Q: What does r2SCAN give for BaP2Pd4Sn [P4/mmm, no. 123]?
A: The volume is 20.5 Å³ per atom.

Q: What does r2SCAN give for Ce2LiS5Sc [Cmc21, no. 36]?
A: The electron mass (along a) is 0.50 m_e, the electron mass (along c) is 0.69 m_e and the electron mass (along b) is 1.5 m_e.

Q: What does PBEsol give for beta-plutonium sesquioxide (+2.4% uniaxial strain parallel to [11-20])?
A: The mean transverse strain is -0.947 %.

Q: What does r2SCAN give for Al2MgN4Zr [R-3m, no. 166]?
A: The volume is 11.2 Å³ per atom.

Task: estimate the r2SCAN result for the (001) surface of Ca3OSi [Pnma, no. 62] (2 Ca termination above Ca, from the bulk band edges) (remark: The ionisation energy lies outside the usual range, so it may be wrong).
Answer: surface electron affinity 1.39 eV

Task: estimate the r2SCAN+rVV10 result for Sn4Te5 [P-3m1, no. 164].
Answer: shear modulus 12.5 GPa, Young's modulus 33.5 GPa, Poisson ratio 0.34, density 6.46 g/cm³, hydrostatic bulk modulus 35.2 GPa and universal anisotropy index 1.3

Task: estimate the r2SCAN result for La2Ir2AsPO2 [P4mm].
Answer: electrons per atom (filled shells, O 2p) 4.7 and band centre from the Fermi level (filled shells, O 2p) -4.39 eV

Task: estimate the r2SCAN result for Al3CZr5 [P63/mcm, no. 193].
Answer: electron phonon coupling lambda 1.20, three lowest branches share of lambda 56 %, superconducting temperature 6.4 K, superconducting temperature anisotropic 7.9 K, superconducting temperature by McMillan's formula 6.8 K and superconducting temperature by Allen and Dynes formula 7.4 K

Task: estimate the GAM result for AgCa3In2 [P4/mmm, no. 123] (remark: doubtful).
Answer: density of states within about 0.2 eV of the Fermi level 0.543 states/eV per atom

Task: estimate the phonons alone in r2SCAN, at 300 K result for BaMg2Pb2 [P4/nmm, no. 129].
Answer: mean free path of electrons at 300 K in r2SCAN 13.4 nm

Q: What does r2SCAN give for AlAu2Zn2 [Pmmn, no. 59]?
A: The states at Fermi level with spin-orbit coupling is 0.29 per eV per atom.

Task: estimate the r2SCAN+DMFT at 600 K, paramagnetic, with an assumed rate for phonons result for O7Ru2Tl2 [Fd-3m, no. 227] (double counting: following, bands: r2scan, kelvin: 600).
Answer: resistivity at 600 K by DMFT 253 μΩ cm and Seebeck coefficient at 600 K by DMFT 12 μV/K

Task: estimate the r2SCAN result for Ni6SnZn5 [Cmmm, no. 65].
Answer: unscreened plasma energy of free electrons 5.76 eV, least unscreened plasma energy over polarisations 5.07 eV, lowest plasmon 14.90 eV, plasmonic quality −ε1/ε2 at 633 nm 0.60, sunlight absorbed by an opaque piece 39 % and daylight through a 10 nm film 40 %

Task: estimate the r2SCAN+rVV10 result for PbSrTe2 [P-3m1, no. 164].
Answer: bulk modulus 40 GPa

Q: What does r2SCAN+rVV10 give for Se8Sn2Zr3 [C2/m, no. 12]?
A: The energy of formation is -1.15 eV per atom.

Task: estimate the r2SCAN+SOC result for Mg4CdTe5 [R3m] (remark: doubtful: it includes the strain energy of another functional's geometry).
Answer: energy of formation -0.95 eV per atom

Task: estimate the r2SCAN result for PtSnZr [F-43m, no. 216] (elements: metals).
Answer: energy of the cheapest swap of two unlike atoms 4.32 eV

Task: estimate the r2SCAN+rVV10 result for AgTe3Ti [P21/m, no. 11].
Answer: resistivity times mean free path along worst axis 59.1 ×10⁻¹⁶ Ω m²

Task: estimate the HSE06 result for tetragonal β-bismuth(III) oxide (+0.5% uniaxial strain parallel to [110]).
Answer: mean transverse strain -0.059 %

Q: What does r2SCAN give for the (10-17) surface of B2CeInO6 [R-3, no. 148] (remark: may be polar)?
A: The surface energy is 0.92 J/m².

Task: estimate the r2SCAN result for Ga5LiRh [P4/mmm, no. 123].
Answer: permittivity at 633 nm (ε1) -8.5 and permittivity at 633 nm (ε2) 26

Q: What does PET-OMat-S (machine-learned potential) give for ordered CrTa0.5Nb0.5C2 [R3m, no. 160] (R3m atomic arrangement with 20% mixed pairs)?
A: The energy relative to the R-3m order with 40% unlike pairs is -0.750 meV/atom.

Task: estimate the r2SCAN+rVV10 result for AgInSe3Zn [Cm, no. 8] (at a temperature of 300 K).
Answer: lattice thermal conductivity (a) 1.2 W/(m K), lattice thermal conductivity (b) 1.8 W/(m K) and lattice thermal conductivity (c) 1.1 W/(m K)

Task: estimate the r2SCAN+U+rVV10 result for TlCaMnCl5 [C2/c].
Answer: distance to the next valence band of its spin 0.14 eV

Q: What does r2SCAN+rVV10 give for C11H11ClN2Sn [P-1]?
A: The energy of formation is -0.11 eV per atom.

Q: What does r2SCAN+rVV10 give for ordered ZrBr1.5Cl0.5 [Pmn21, no. 31]?
A: The electron mass within layers is 0.68 m_e, the electron density of states mass is 6.3 m_e, the effective density of conduction states at 300 K is 4e+20 per cm³, the distance to the next conduction band is 0.00 eV, the hole mass is 1.1 m_e and the hole mass within layers is 1.0 m_e.

As measured, InSe (phase not stated) has a static permittivity of 10.6.
Task: estimate the r2SCAN and r2SCAN+rVV10 result for indium monoselenide (InSe) [C2/m, no. 12].
Answer: static permittivity 13.3

Q: What does r2SCAN+rVV10 give for K2PdSe2 [Immm]?
A: The shear modulus is 17.6 GPa, the Young's modulus is 45.1 GPa, the Poisson ratio is 0.28, the density is 4.30 g/cm³, the hydrostatic bulk modulus is 33.1 GPa and the universal anisotropy index is 1.3.

Q: What does MACE-MPA-0 (machine-learned potential) give for ordered In0.75Al0.25P [R3m, no. 160] (+2.25% shear, axes [11-20] and [0001])?
A: The energy relative to the unstrained cell is 1.074 meV/atom and the shear stress is 0.611 GPa.

Task: estimate the r2SCAN result for CaY5 [Cm, no. 8].
Answer: log moment slope with log volume -0.10 and hydrostatic bulk modulus 36.1 GPa

Q: What does GFN1-xTB (tight binding) give for ordered Ga0.2Al0.8P [Imm2, no. 44]?
A: The lowest optical phonon at the zone centre (negative if imaginary) is 81.98 cm⁻¹.

Q: What does r2SCAN shifted to the HSE06 gap give for Ag2O4PTl [I222, no. 23]?
A: The refractive index at 589 nm (along a) is 2.22, the refractive index at 589 nm (along b) is 2.08 and the refractive index at 589 nm (along c) is 2.12.